formula & space group & theory & volume per atom [Å³ per atom] \\
\hline
cubic Cu1 Mg1 Ni1 Sn1 & F$\bar{4}$3m, cubic & BEEF-vdW & 15.7 \\